First-principles data

calciotantite (Ta4CaO11) | optB86b-vdW | conventional cell volume (32 atoms) 414.7 Å³
AuCuLu2 [Fm-3m] | HSE06 | conventional cell volume 336.5 Å³ | number of atoms in the cell 16
BiMnRbCl6 [P312] | GGA-PBEsol | conventional cell volume 285.5 Å³ | number of atoms in the cell 9 | volume per atom 31.72 Å³
Sn2NbTe6 [C2/m] | rev-vdW-DF2 | conventional cell volume 544.8 Å³ | number of formula units Z 2 | volume per atom 30.27 Å³
Cs4Fe3F13 [P2/m] | r2SCAN+U | conventional cell volume 355.8 Å³ | number of formula units Z 1
Co3ScB2 [P6/mmm] | LDA | conventional cell volume (6 atoms) 58.09 Å³
Cs3RbLi3Te3 [P4/nmm] | r2SCAN+rVV10 | conventional cell volume (20 atoms) 792.6 Å³
BaMgB2O5 [C2] | r²SCAN | conventional cell volume (Z = 2) 236.2 Å³
PdTlKCl3Br [Pm] | PET-OMat-S (machine-learned potential) | conventional cell volume (Z = 1) 230.7 Å³ | volume per atom 32.96 Å³
Gd2Ni2O5 [P4/mmm] | r2SCAN+U | conventional cell volume (9 atoms) 103.9 Å³ | volume per atom 11.54 Å³
IrCoB2 [Pmc21] | r²SCAN | conventional cell volume 71.36 Å³ | number of formula units Z 2
Al2Te3Se2 [Cm] | r2SCAN+D4 | conventional cell volume (14 atoms) 410.0 Å³
Zr3HfN4 [Pm-3m] | MACE-MPA-0 (machine-learned potential) | conventional cell volume 96.72 Å³ | number of formula units Z 1
Ta2W3C5 [P-6m2] | GGA-PBEsol | conventional cell volume (Z = 1) 106.6 Å³
RuCo2Cr [I-4m2] | r²SCAN | conventional cell volume (8 atoms) 89.90 Å³
Sr2BaSiO5 [I4/mcm] | r²SCAN | conventional cell volume 535.3 Å³ | number of formula units Z 4
Re4Si7 [Cm] | vdW-DF2 | conventional cell volume (44 atoms) 654.7 Å³
Al | LDA | conventional cell volume (4 atoms) 63.20 Å³
RbMnO4H4 [P-1] | r2SCAN+rVV10 | conventional cell volume (10 atoms) 103.2 Å³
CaSrSn2Se6 [P4/mmm] | r²SCAN | conventional cell volume 291.3 Å³ | number of formula units Z 1 | volume per atom 29.13 Å³
Cd2ZnBe3Se3Te3 [P31m] | GGA-PBEsol | conventional cell volume 287.3 Å³ | number of formula units Z 1
monoclinic InSe | PET-OMAD-S+D3(BJ) (machine-learned potential) | conventional cell volume 190.1 Å³ | number of formula units Z 4
Ti3ZrGe2 [I4mm] | r²SCAN | conventional cell volume (12 atoms) 206.4 Å³ | volume per atom 17.20 Å³
Mg(OH)2·H2O [P1] | r2SCAN+D3 | conventional cell volume 128.8 Å³ | number of formula units Z 2 | volume per atom 8.050 Å³